VNbC in P3m1, #156 | r2SCAN meta-GGA (remark: doubtful) | Drude plasma energy ħω_p along the c axis: 2.987 eV
cobalt aluminide (CoAl) in P4/mmm, #123, lattice parameters set to TaAl values | DFT (PBE) | Drude plasma energy ħω_p along the c axis: 5.678 eV | orientation-averaged ρλ product: 7.453 10⁻¹⁶ Ω m² | basal-plane resistivity scaling figure of merit (ρ0λ): 7.530 10⁻¹⁶ Ω m² | product of resistivity and electron mean free path along the c direction: 7.304 10⁻¹⁶ Ω m²
VMoC in I-4m2 | DFT (PBEsol) (remark: doubtful) | Drude plasma energy ħω_p along the c axis: 2.191 eV